monoclinic BaSiN2O8 (space group C2/m, #12)
functional: HSE06+BSE
binding energy E_b of the lowest-energy direct exciton: 1.418 eV
E_X (lowest bright state): 4.856 eV
real part of the complex refractive index at 589 nm with excitonic effects: 1.817

Cs2GdScSe4 (space group P-3m1), 155Gd Mössbauer spectrum
functional: r²SCAN+rVV10
Gd IS (vs. SmPd3 source): 0.51 mm/s
eQV_zz(Gd): 0.46 mm/s
electric field gradient V_zz at Gd: 1.04 ×10²¹ V/m²
η of the EFG at Gd: 0.05

tetragonal V5WMo4 (space group P4/mmm, #123)
functional: r2SCAN meta-GGA
bare plasma frequency ω_pl: 7.34 eV
RMS Fermi velocity: 6.93 ×10⁵ m/s
resistivity–mean free path product (ρλ): 6.77 ×10⁻¹⁶ Ω m²
lowest plasma frequency ω_p: 6.77 eV
Drude plasma energy (maximum over directions): 7.60 eV
figure of merit ρλ along the optimal transport axis: 6.29 ×10⁻¹⁶ Ω m²

monoclinic La5V2O12 (space group C2, #5)
functional: PBEsol+U
stiffness matrix element C44: 40.4 GPa
stiffness matrix element C55: 58.8 GPa
stiffness matrix element C66: 56.9 GPa
stiffness matrix element C15: 12.6 GPa
stiffness matrix element C25: 5.3 GPa
stiffness matrix element C35: 6.1 GPa

orthorhombic SrLaON (space group Pmma, #51), T/K = 600
functional: r2SCAN meta-GGA
lattice contribution to the thermal conductivity along a within one grain of size 100 nm: 5.0 W/(m K)
κ_L ∥ b (within one 100 nm grain): 2.7 W/(m K)
intragranular κ_lat along the c axis (grain size 100 nm): 2.7 W/(m K)

hexagonal RaAl(BO3)F2 (space group P6_3/m, #176)
functional: r2SCAN meta-GGA
energy above the convex hull: 0.0 meV/atom
cohesive energy: 6.12 eV per atom
density ρ: 5.68 g/cc
ΔE_f with SOC: -3.422 eV per atom

CaAg2Zn3 (space group P6/mmm)
functional: r2SCAN meta-GGA
4d orbital population per Ag atom (occupied states): 9.9
E_F-referenced center of mass of the occupied Ag 4d partial DOS: -5.33 eV
3d orbital population per Zn atom (occupied states): 10
E_F-referenced center of mass of the occupied Zn 3d partial DOS: -7.56 eV

orthorhombic ZrP2 (space group Pnma, #62)
functional: r2SCAN meta-GGA
critical temperature for superconductivity with Coulomb parameter μ* = 0.10: 0.00 K
critical temperature for superconductivity with Coulomb parameter μ* = 0.16: 0.00 K

monoclinic AuZnInSe3 (space group Cm, #8)
functional: SOGGA
cell volume per atom: 25.1 Å3/atom

Ti2ZnSb3 (space group P-4m2)
functional: r2SCAN meta-GGA
elastic shear modulus: 59.7 GPa
elastic modulus: 148 GPa
negative ratio of transverse to axial strain: 0.24
density ρ: 7.21 g/cc
inverse volume compressibility: 93.5 GPa
A_U: 0.24

hexagonal CuAm3GeS7 (space group P6_3, #173)
functional: r2SCAN meta-GGA
electric field gradient V_zz at Cu: 5.58 ×10²¹ V/m²
η of the EFG at Cu: 0.00
modulus of the copper nuclear quadrupole coupling e²Qq/h: 29.7 MHz
highest zero-field quadrupole resonance frequency of the Cu nuclei: 14.8 MHz
electric field gradient V_zz at Ge: -2.79 ×10²¹ V/m²
η of the EFG at Ge: 0.00

tetragonal SnTe2 (space group I-42d, #122)
functional: a calculation of effective masses (r²SCAN on HSE06+D3's structure, without spin-orbit coupling)
splitting between the spin-up and spin-down conduction band minima: 0.00 eV
interband spacing to the next-higher band at the electron band edge: 0.19 eV
minimum splitting between the top two valence bands near the VBM: 0.03 eV
effective hole mass m_h* along the direction of smallest mass: 0.45 m₀
highest hole effective mass in any crystal direction: 0.50 m₀
magnitude of the exchange splitting of the valence band edge: 0.00 eV

triclinic Fr2CuCr4O14·2H2O (space group P-1, #2)
functional: r²SCAN+U
average QTAIM atomic volume of Fr: 39.1 Å³
average QTAIM atomic volume of Cu: 9.5 Å³
average QTAIM atomic volume of Cr: 7.3 Å³
average QTAIM atomic volume of O: 17.2 Å³
average QTAIM atomic volume of H: 1.7 Å³

BaSrLaBiO6 (space group P-1), (1-12) surface, ending in O over 2 O and O, from the bulk band edges
functional: HSE06 hybrid DFT
surface IP: 6.38 eV

Y3Au2In3 (space group P-62m)
functional: r2SCAN meta-GGA
unscreened Drude plasma energy: 4.08 eV
unscreened plasma energy (minimum over polarisation directions): 3.08 eV
lowest-energy plasmon: 12.83 eV
plasmonic quality factor −ε_1/ε_2 at 633 nm: 0.56
percentage of solar radiation absorbed by an opaque slab: 38 %
visible light transmittance of a 10 nm film: 32 %

rhombohedral Ba3SeO6 (space group R-3, #148)
functional: r²SCANh
formation enthalpy: -2.22 eV per atom

RbTaCl6 (space group C2/c)
functional: r²SCAN+rVV10 shifted to the HSE06 gap
direct optical absorption onset E_onset at 1 μm⁻¹: 4.05 eV
computed onset–gap separation (E_onset − E_gap): 0.10 eV
direct optical absorption onset E_onset at 10 μm⁻¹: 4.15 eV
absorption coefficient at 589 nm from direct transitions: 0.00 per μm
photovoltaic efficiency limit of a 0.5 μm film from direct optical transitions: 0.0 %

orthorhombic Sr3TaP3O (space group Pnma, #62), T/K = 300
functional: r²SCAN+rVV10
median MFP of heat-carrying phonons: 55 nm
median group speed of heat-conducting phonon modes: 2.2 km s⁻¹
median phonon lifetime (heat-carrying modes): 20 ps

monoclinic K2NpSnS4 (space group P2/m, #10)
functional: HSE06 hybrid DFT
computed energy gap: 1.28 eV

orthorhombic La3Sn7 (space group Cmmm, #65)
functional: PBEsol with spin–orbit coupling
ρ(300 K): 55.0 μΩ-cm

monoclinic Ba2V2O7 (space group C2/m, #12)
functional: r2SCAN meta-GGA
m_h* (harmonic average over directions): 2.862 m₀

monoclinic Cs2Ra2O3 (space group P2_1/c, #14)
functional: r²SCAN+rVV10
avg. Bader charge (Cs): 0.76 e
avg. Bader charge (Ra): 1.47 e
avg. Bader charge (O): -1.48 e

orthorhombic InAlN2 (space group Pmc2_1, #26), point defect Mg_Al
functional: r²SCAN with HSE06 band edges
remark: further charges may be stable
unpaired electron count at charge 0: 1
unpaired electron count at charge -1: 0.00

rhombohedral Sc(H2PO4)3 (space group R3c, #161)
functional: r2SCAN meta-GGA
remark: without LO-TO splitting
highest phonon wavenumber at q = 0 (without LO–TO splitting): 3494 1/cm

orthorhombic In11GaW12O48 (space group Cmmm, #65)
functional: r²SCAN+U
density ρ: 8.29 g/cc
signed distance to the hull of all other phases (positive above): 2 meV/atom

tetragonal BaHf5Sn3 (space group P4/mmm, #123)
functional: r2SCAN meta-GGA
formation enthalpy: -0.30 eV per atom

trigonal Ag2Sc2TiS6 (space group P-31m, #162), negative charge carriers (e⁻)
functional: HSE06 with spin–orbit coupling
Seebeck coefficient (1e+18 cm⁻³ doping, 900 K): -699 μV K⁻¹
Seebeck coefficient (1e+19 cm⁻³ doping, 900 K): -528 μV K⁻¹
Seebeck coefficient (1e+20 cm⁻³ doping, 900 K): -332 μV K⁻¹
Seebeck coefficient (1e+21 cm⁻³ doping, 900 K): -150 μV K⁻¹

C10H13BrO2 (space group P21)
functional: r²SCAN+rVV10 shifted to the HSE06 gap
long-wavelength index of refraction: 1.70
optical permittivity ε_opt: 2.89
RI at 589 nm: 1.73
long-wavelength Δn: 0.217
birefringence at 589 nm: 0.247
Abbe number V_d: 33

hexagonal InTi3N2 (space group P6_3/mmc, #194)
functional: anisotropic Eliashberg theory in r²SCAN
r2SCAN superconducting critical temperature from the anisotropic Eliashberg equations: 8.2 K

rhombohedral Y6UO12 (space group R-3, #148)
functional: r2SCAN meta-GGA
optical permittivity ε_opt: 4.15
ionic dielectric constant: 10.9
refractive index n: 2.04
birefringence: 0.061
sub-bandgap reflectance: 0.116
electronic dipole polarizability: 32.7 Å³ per formula unit

tetragonal Ca5Au2Ge (space group I4/mcm, #140)
functional: r2SCAN meta-GGA
compression modulus: 41 GPa

Mo2SSe3 (space group Cm)
functional: rev-vdW-DF2
E − E(Pm ordering): 17.60 meV/atom